First-principles data

orthorhombic Sc$_{2}$TiIn$_{3}$ in Cmmm by r2SCAN → bulk modulus 78 GPa